formula	space group	case	theory	remark	result
O6WY2	P212121	N substitutional on O (N_O), 4a position with (x, y, z) = (0.18, 0.64, 0.82)	HSE06 hybrid DFT	further charges may be stable	transition level ε(2+/3+) measured from the VBM 1.25 eV; transition level ε(2+/3+) measured down from the CBM 3.74 eV; transition level ε(+/2+) measured from the VBM 1.83 eV; transition level ε(+/2+) measured down from the CBM 3.16 eV; transition level ε(-/+) measured from the VBM 2.11 eV; transition level ε(-/+) measured down from the CBM 2.88 eV
N2SrTi	P4/nmm	S substitutional on N (S_N), 2c site (0.25, 0.25, 0.68)	HSE06 hybrid DFT	further charges may be stable	transition level ε(0/+) measured from the VBM 1.96 eV; transition level ε(0/+) measured down from the CBM 0.00 eV
C2Ca	I4/mmm	N substitutional on C (N_C)	r2SCAN with HSE06 band edges	-	transition level ε(0/+) measured from the VBM 2.54 eV; transition level ε(0/+) measured down from the CBM 0.07 eV
theta-Al2O3	C2/m	Al monovacancy (V_Al), atomic position 4i: 0.09, 0, 0.3	HSE06 hybrid DFT	-	transition level ε(3-/2-) measured from the VBM 1.97 eV; transition level ε(3-/2-) measured down from the CBM 4.61 eV
HfO2	Pca21	Sr substitutional on Hf next to an Al substitutional on Hf (Sr_Hf–Al_Hf)	r2SCAN meta-GGA	the host may rearrange around Al_Hf–Sr_Hf(+3); the host may rearrange around Al_Hf–Sr_Hf(0)	transition level ε(0/3+) measured from the VBM -0.25 eV
a-Y–O (40 at.% Y and 60 at.% O)	-	Ta substitutional on Y (Ta_Y), avg. over sites	r2SCAN meta-GGA	the same calculation in HSE06 failed its lab check; a learned potential made the glass	transition level ε(+/2+) measured from the VBM 3.47 eV; transition level ε(0/+) measured from the VBM 3.40 eV; transition level ε(-/0) measured from the VBM 3.87 eV; transition level ε(0/2+) measured from the VBM 3.44 eV
HfO8Zr3	P1	Nb substitutional on Hf (Nb_Hf)	r2SCAN with HSE06 band edges	-	transition level ε(-/0) measured from the VBM 4.22 eV
hexagonal Li2O2	P63/mmc	Cl substitutional on O (Cl_O)	HSE06 hybrid DFT	-	transition level ε(0/+) measured from the VBM 0.98 eV; transition level ε(0/+) measured down from the CBM 3.46 eV; transition level ε(-/0) measured from the VBM 2.16 eV; transition level ε(-/0) measured down from the CBM 2.28 eV